Computed values

Task: estimate the r²SCANh result for rubidium lutetium tantalum oxide (Rb3Lu5Ta2O14) [Cmcm].
Answer: cell volume (Z = 4) 1764 Å³ and volume per atom 18.37 Å³